DFT results

Li5SrMgBi2Sb (R3m) | r2SCAN+rVV10 | unit cell volume (hexagonal axes, 30 atoms) 690.9 Å³